First-principles data

Calculations on Ag2CdSiTe3Se (Cm) with r²SCAN+rVV10 yield a shear modulus of 13.8 GPa, a Young's modulus of 37.6 GPa, a Poisson ratio of 0.37, a density of 5.77 g/cm³, a hydrostatic bulk modulus of 46.4 GPa and a universal anisotropy index of 0.77. Calculations on LaYAl4 (F-43m) with DFT-r2SCAN yield a wavelength (dip in reflectance) of 410 nm and a reflectance (dip in reflectance) of 53 %. With DFT-r2SCAN, we obtain for Ca3Rh2In2 (Pbcm) a field gradient Vzz (Rh) of -7.64 ×10²¹ V/m² and a field gradient's asymmetry (Rh) of 0.75. With r²SCAN+U+rVV10 shifted to the HSE06 gap, we obtain for NiMnI4 (R-3m) a refractive index at long wavelengths of 2.27, an electronic permittivity of 5.16, a refractive index at 589 nm of 2.42, a birefringence at long wavelengths of 0.077, a birefringence at 589 nm of 0.103 and an onset of direct absorption at 1 per μm of 2.62 eV. Calculations on Sc2SnTe4 (C2/m) with r²SCAN+rVV10 yield an elastic constant (C11) of 57.8 GPa, an elastic constant (C12) of 27.9 GPa, an elastic constant (C13) of 25.2 GPa, an elastic constant (C22) of 72.3 GPa, an elastic constant (C23) of 23.4 GPa and an elastic constant (C33) of 72.2 GPa. With DFT-r2SCAN, we obtain for MgPd6Cu (P4/mmm) a colour CIELAB (L*) of 84, a colour CIELAB (a*) of 1, a colour CIELAB (b*) of 2 and a colour CIELAB (C*) of 2. With DFT-r2SCAN, we obtain for MgRuIrSb (F-43m) an interband ε2 (3 eV) of 15 and an interband ε2 (5 eV) of 9.6. With DFT-r2SCAN, we obtain for Fe5Co3 (Im-3m) a bulk modulus of 206 GPa.